First-principles data

crystal  symmetry  theory  remark  result
Cs2Rb2OCl2  I4/mmm, #139  HSE  -  theoretical band gap 2.08 eV
Tl2AgCuCl6  I4/mmm, #139  r2SCAN+U+rVV10  -  states at Fermi level with spin-orbit coupling 0.16 per eV per atom
a-Ge–Sb–Se–S (7 at.% Ge, 33 at.% Sb, 10 at.% Se and 50 at.% S)  -  r2SCAN+rVV10  a learned potential made the glass; this method failed its lab check; its conductivities tend to be low  Allen-Feldman thermal conductivity (600 K) 0.188 W/(m K)
SrAuCrTe3  P21/m, #11  r2SCAN+rVV10  -  log moment slope with log volume 0.43; hydrostatic bulk modulus 41.0 GPa